DFT results

| Crystal | Method | Result |
|---|---|---|
| AlInAs2(100) [P-4m2] [zincblende (110)] with a NiAl(110) [Pm-3m] overlayer | r2SCAN+rVV10 | smallest cross-interface atomic separation 2.44 Å; interface dipole potential 0.48 eV |
| GaN(10-10) [P6_3mc] with a Ta2C(0001) [P-3m1] overlayer | r2SCAN+rVV10 | smallest cross-interface atomic separation 2.10 Å; interface dipole potential 0.567 eV |
| C(111) [Fd-3m] with a Ti2O(0001) [P-3m1] overlayer | r2SCAN+rVV10 | smallest cross-interface atomic separation 2.08 Å |
| La2O3(0001) [P-3m1] with a Co(0001) [P6_3/mmc] overlayer | r2SCAN+rVV10 | smallest cross-interface atomic separation 2.14 Å; interface dipole potential 1.88 eV |
| Th3N4(0001) [R-3m] with a Mo2GaC(0001) [P6_3/mmc] overlayer | r2SCAN+rVV10 | smallest cross-interface atomic separation 2.09 Å; interface dipole potential 1.86 eV |
| Bi2Te2S(0001) [R-3m] with a VN(100) [Fm-3m] overlayer | r2SCAN+rVV10 | smallest cross-interface atomic separation 3.14 Å |
| BaMg2As2(10-11) [P-3m1] with a Nb2Se(001) [C2/m] overlayer | r2SCAN+rVV10 | smallest cross-interface atomic separation 2.73 Å; interface dipole potential 0.418 eV |
| InNbO4(010) [P2/c] with a MoSi2(001) [I4/mmm] overlayer | r2SCAN+rVV10 | smallest cross-interface atomic separation 1.70 Å; interface dipole potential 0.847 eV |
| ZnIn2Te4(100) [I-4] with a TiRe(100) [Pm-3m] overlayer | r2SCAN+rVV10 | smallest cross-interface atomic separation 2.69 Å; interface dipole potential -0.715 eV |
| Si3N4(11-20) [P6_3/m] with a LaTe(100) [Fm-3m] overlayer | r2SCAN+rVV10 | smallest cross-interface atomic separation 2.31 Å; interface dipole potential -3.40 eV |
| LiZnN(100) [F-43m] with an YSb(100) [Fm-3m] overlayer | r2SCAN+rVV10 | smallest cross-interface atomic separation 2.15 Å; interface dipole potential 0.24 eV |
| Si3N4(10-10) [P31c] with an In(110) [I4/mmm] overlayer | r2SCAN+rVV10 | smallest cross-interface atomic separation 2.09 Å; interface dipole potential -0.71 eV |
| P-3m1 Co2AlSi2(01-11) on P-4m2 Si3Ge(112) [diamond structure (110)] | r2SCAN+rVV10 | smallest cross-interface atomic separation 2.35 Å; interface dipole potential -0.38 eV |
| SrCO3(100) [Pnma] with a MgCu2(111) [Fd-3m] overlayer | r2SCAN+rVV10 | smallest cross-interface atomic separation 2.07 Å; interface dipole potential 0.837 eV |
| Ti5Se4(110) [I4/m] with a NbP(001) [I4_1md] overlayer | r2SCAN+rVV10 | smallest cross-interface atomic separation 2.54 Å |
| CrSBr(001) [Pmmn] with a SrHg(110) [Pm-3m] overlayer | r2SCAN+rVV10 | smallest cross-interface atomic separation 3.02 Å; interface dipole potential -2.50 eV |
| Si(100) [Fd-3m] with a HgF2(100) [Fm-3m] overlayer, coincidence cell 3 | r2SCAN+rVV10 | smallest cross-interface atomic separation 1.68 Å; interface dipole potential 1.20 eV |
| CaWO4(001) [I4_1/a] with an YB4(001) [P4/mbm] overlayer | r2SCAN+rVV10 | smallest cross-interface atomic separation 2.16 Å; interface dipole potential -0.376 eV |
| ZnPdF6(01-12) [R-3] with a Mo5Si3(101) [I4/mcm] overlayer | r2SCAN+rVV10 | smallest cross-interface atomic separation 1.64 Å; interface dipole potential -3.34 eV |
| ThOS(001) [P4/nmm] with a Ca(100) [Fm-3m] overlayer | r2SCAN+rVV10 | smallest cross-interface atomic separation 2.93 Å; interface dipole potential -1.65 eV |
| SrAgP(10-12) [P6_3/mmc] with a LaTe(100) [Fm-3m] overlayer | r2SCAN+rVV10 | smallest cross-interface atomic separation 2.79 Å; interface dipole potential 0.07 eV |
| SiO2(100) [P4_12_12] with a FePd(001) [P4/mmm] overlayer | r2SCAN+rVV10 | smallest cross-interface atomic separation 1.94 Å |
| GaAs(110) [F-43m] with a TiSi2(111) [Fddd] overlayer | r2SCAN+rVV10 | smallest cross-interface atomic separation 2.36 Å; interface dipole potential 0.168 eV |
| C(100) [Fd-3m] with a K2MgH4(001) [I4/mmm] overlayer | r2SCAN+rVV10 | smallest cross-interface atomic separation 1.11 Å |